First-principles data

Crystal, Space group, System, Theory, Remark, Result
ordered Bi2Te1.5S1.5, R3m, electron carriers, r2SCAN with spin–orbit coupling, "The undoped crystal's own electrons and holes change the coefficient by 10 μV/K or more up to 10¹⁹ per cm³ at 300 K, up to 10²⁰ at 600 K and up to 10²⁰ at 900 K, and the second set's often at heavier doping and lower temperature too. Those values, of which some even have their sign reversed, hang on the gap, and on giving electrons and holes the same relaxation time. r2SCAN usually makes a gap too narrow. HSE06 gives these bands a gap of 0.03 eV", thermoelectric power (TEP) at 600 K with doping of 1e+20 per cubic centimetre -83 uV/K
Sn2Zn3O7, Cmc21, -, r2SCAN meta-GGA, -, 1D u_rms(Zn) at 298 K 0.082 angstrom; 1D u_rms(Sn) at 298 K 0.058 angstrom; 1D u_rms(O) at 298 K 0.083 angstrom